DFT results

Task: estimate the r²SCAN+rVV10 result for Ni(001) deposited on YOF(0001) (remark: this method failed a lab check: a work of adhesion's change between two substrates).
Answer: ideal work of separation (W_sep) 0.65 J/m^2, work of adhesion (capped at twice the metal surface energy) 0.65 J/m^2 and Young's contact angle 141 degrees

Q: What does r²SCAN + spin-orbit coupling give for positive charge carriers (holes) in orthorhombic CaGe₃S₄ (Cmcm) (remark: The undoped crystal's own electrons and holes change the coefficient by 10 μV/K or more up to 10¹⁸ per cm³ at 900 K, and the second set's often at heavier doping and lower temperature too. Those values hang on the gap, and on giving electrons and holes the same relaxation time. r2SCAN usually makes a gap too narrow. HSE06 gives these bands a gap of 1.10 eV)?
A: The thermopower S with 1e+18 carriers/cm³ at 300 K is 313 μV K⁻¹, the thermopower S with 1e+19 carriers/cm³ at 300 K is 132 μV K⁻¹ and the thermopower S with 1e+20 carriers/cm³ at 300 K is 34 μV K⁻¹.

Q: What does DFT-r2SCAN give for hexagonal Mg₆NiIn₂ (P-62m)?
A: The imaginary part of the interband dielectric function at 3 eV is 9.0 and the imaginary part of the interband dielectric function at 5 eV is 1.9.

Task: estimate the DFT-r2SCAN result for orthorhombic Lu₄HfO₈ (Cmcm).
Answer: G-modulus 49 GPa and elastic modulus 131 GPa